With r2SCAN+rVV10, we obtain for Ge2I3Br (space group C2/m) a V_zz at the Br nucleus of 4.31 ×10²¹ V/m², a Br-site field-gradient asymmetry parameter of 0.67, a magnitude of e²qQ/h at the Br site of 32.1 MHz and a highest zero-field quadrupole resonance frequency of the Br nuclei of 17.2 MHz. With r²SCAN, we obtain for the manganese aluminum germanide Mn6AlGe (space group P4/mmm) a V_zz at the Al nucleus of -0.59 ×10²¹ V/m², an Al-site field-gradient asymmetry parameter of 0.10, a magnitude of e²qQ/h at the Al site of 2.07 MHz, a highest zero-field quadrupole resonance frequency of the Al nuclei of 0.621 MHz, a V_zz at the Ge nucleus of 2.61 ×10²¹ V/m² and a Ge-site field-gradient asymmetry parameter of 0.41. Calculations on the palladium bismuth selenide Pd8Bi2Se (space group Immm) with r²SCAN yield a V_zz at the Bi nucleus of -20.4 ×10²¹ V/m², a Bi-site field-gradient asymmetry parameter of 0.48, a magnitude of e²qQ/h at the Bi site of 208 MHz, a highest zero-field quadrupole resonance frequency of the Bi nuclei of 34.0 MHz, a V_zz at the Se nucleus of 7.08 ×10²¹ V/m² and a Se-site field-gradient asymmetry parameter of 0.28. With r²SCAN, we obtain for Cu5Si (space group Cm) a V_zz at the Si nucleus of 1.87 ×10²¹ V/m² and a Si-site field-gradient asymmetry parameter of 0.40. Calculations on Ti4CuAu (space group P4/mmm) with r²SCAN yield a V_zz at the Cu nucleus of -4.76 ×10²¹ V/m², a Cu-site field-gradient asymmetry parameter of 0.00, a magnitude of e²qQ/h at the Cu site of 25.3 MHz and a highest zero-field quadrupole resonance frequency of the Cu nuclei of 12.7 MHz. Calculations on the barium phosphide Ba5P (space group C2/m) with r²SCAN yield a V_zz at the P nucleus of -2.12 ×10²¹ V/m² and a P-site field-gradient asymmetry parameter of 0.88. With r2SCAN+rVV10, we obtain for Ba2Ca2BiAsO (space group I4mm) a V_zz at the O nucleus of 0.67 ×10²¹ V/m², an O-site field-gradient asymmetry parameter of 0.00, a magnitude of e²qQ/h at the O site of 0.413 MHz and a highest zero-field quadrupole resonance frequency of the O nuclei of 0.124 MHz. Calculations on RbHoO2 (space group R-3m) with r²SCAN yield a V_zz at the Rb nucleus of -13.2 ×10²¹ V/m², a Rb-site field-gradient asymmetry parameter of 0.00, a magnitude of e²qQ/h at the Rb site of 42.7 MHz, a highest zero-field quadrupole resonance frequency of the Rb nuclei of 21.3 MHz, a V_zz at the O nucleus of 0.161 ×10²¹ V/m² and an O-site field-gradient asymmetry parameter of 0.00. With r²SCAN, we obtain for intermetallic RhPd4Ag (space group Fddd) a V_zz at the Rh nucleus of -2.72 ×10²¹ V/m², a Rh-site field-gradient asymmetry parameter of 0.99, a V_zz at the Ag nucleus of 0.44 ×10²¹ V/m² and an Ag-site field-gradient asymmetry parameter of 0.80. Calculations on Y6P3SeS2 (space group C2/m) with r²SCAN yield a V_zz at the Se nucleus of -1.28 ×10²¹ V/m², a Se-site field-gradient asymmetry parameter of 0.80, a V_zz at the S nucleus of -0.49 ×10²¹ V/m², a S-site field-gradient asymmetry parameter of 0.49, a magnitude of e²qQ/h at the S site of 0.817 MHz and a highest zero-field quadrupole resonance frequency of the S nuclei of 0.425 MHz. With r²SCAN, we obtain for Rh2CuZn (space group C2/m) a V_zz at the Zn nucleus of -4.93 ×10²¹ V/m², a Zn-site field-gradient asymmetry parameter of 0.15, a magnitude of e²qQ/h at the Zn site of 14.6 MHz and a highest zero-field quadrupole resonance frequency of the Zn nuclei of 4.35 MHz. Calculations on Ti2AgZn (space group P4/mmm) with r²SCAN yield a V_zz at the Zn nucleus of -4.66 ×10²¹ V/m², a Zn-site field-gradient asymmetry parameter of 0.00, a magnitude of e²qQ/h at the Zn site of 13.8 MHz and a highest zero-field quadrupole resonance frequency of the Zn nuclei of 4.13 MHz.